LDA predicts that VTaCSe$_{2}$ (P3m1) has a mean density of states in a window of roughly ±0.2 eV centred on E$_{F}$ of 0.203 states/eV per atom.
r2SCAN+rVV10 predicts that ScBiS$_{3}$ (P2$_{1}$/m) has a F$_{vib}$(50 K) of 34 meV atom⁻¹, a F$_{vib}$(100 K) of 30 meV atom⁻¹, a F$_{vib}$(200 K) of 12 meV atom⁻¹, a F$_{vib}$(298 K) of -17 meV atom⁻¹, a F$_{vib}$(600 K) of -148 meV atom⁻¹ and a F$_{vib}$(1000 K) of -380 meV atom⁻¹.
r2SCAN predicts that Zn$_{6}$Ir$_{5}$Mg (Immm) has a N(E$_{F}$) with SOC of 0.32 per eV per atom and an atomisation energy per atom including spin-orbit effects of 3.78 eV/atom.
r2SCAN+rVV10 predicts that luzonite-type Ga$_{3}$InAs$_{4}$ has an energy above the convex hull of 20 meV atom⁻¹, a crystal binding energy relative to isolated atoms of 3.40 eV/atom and a density of 5.43 g/cm³.
r2SCAN+rVV10 predicts that Ti$_{2}$SbSe$_{6}$ (C2/m) has an electric field gradient V$_{zz}$ at Ti of -1.76 ×10²¹ V/m², an electric field gradient asymmetry η at the titanium nucleus of 0.25, an unsigned quadrupole coupling constant (QCC) of Ti of 10.5 MHz, a maximum titanium nuclear quadrupole resonance (NQR) frequency of 2.24 MHz, an electric field gradient V$_{zz}$ at Sb of 4.23 ×10²¹ V/m² and an electric field gradient asymmetry η at the antimony nucleus of 0.33.
r2SCAN gives a (001)-oriented surface of Ir$_{2}$CuO$_{6}$ (P4$_{2}$/mnm) (a half layer of CuO$_{2}$ termination above IrO$_{2}$) a local moment on the copper atoms nearest the surface of 0.02 μ_B.
r2SCAN+rVV10 gives Ba$_{4}$SbS$_{2}$ (Cmcm) an electric field gradient V$_{zz}$ at Sb of -13.0 ×10²¹ V/m², an electric field gradient asymmetry η at the antimony nucleus of 0.55, an unsigned quadrupole coupling constant (QCC) of Sb of 170 MHz, a maximum antimony nuclear quadrupole resonance (NQR) frequency of 48.6 MHz, an electric field gradient V$_{zz}$ at S of 0.83 ×10²¹ V/m² and an electric field gradient asymmetry η at the sulfur nucleus of 0.62.
HSE06 gives Hf4TeSe3 (C2) a mixing enthalpy with respect to I41md HfSe and I41md HfTe of 42.66 meV atom⁻¹.
PBEsol predicts that a (11$\bar{2}$0)-oriented surface of ErCsS$_{2}$ (R$\bar{3}$m) (4.0 Å film) has a largest single-site spin moment (m$_{max}$) of 2.776 μ_B.
BEEF-vdW predicts that CaZnO2 (P3121) has a Debye characteristic temperature from elastic data of 336.6 K.
AM05 predicts that AlRh$_{6}$V (P4/mmm) has a mean density of states in a window of roughly ±0.4 eV centred on E$_{F}$ of 0.855 states/eV per atom.
BEEF-vdW predicts that aluminum nitride has an elastic constant C$_{33}$ of 360 GPa, an elastic constant C$_{44}$ of 115 GPa and an elastic constant C$_{66}$ of 127 GPa. In the lab, AlN (P63mc) shows a C33 of 389 GPa (wurtzite, 298 K), a C44 of 125 GPa and a C66 of 131 GPa (single crystal, ultrasonic pulse-echo).
r2SCAN gives the V$_{Zn}$-V$_{Zn}$ complex in zinc(II) oxide (remark: the host may rearrange around v_Zn–v_Zn(-1)) a (3−/−) transition level above the valence band of 0.69 eV.
r2SCAN+rVV10 predicts that PtP$_{2}$S$_{6}$ (C2) (at 300 K) has a median v$_{g}$ (heat carriers, lowest-κ direction) of 1.6 km/s and a median phonon scattering time for heat-carrying modes in the direction of poorest heat conduction of 56 ps.
r2SCAN with spin–orbit coupling predicts that Ni$_{6}$CoFe (P4/mmm) has a spin-only magnetisation of 1.28 T.
r2SCAN predicts that Ni$_{8}$Fe$_{3}$ (C2/m) has a shear elastic modulus of 95.7 GPa, a Young's modulus of elasticity of 249 GPa, a lateral contraction ratio ν of 0.30, a density of 8.85 g/cm³, a bulk modulus B of 208 GPa and a universal anisotropy of 1.1.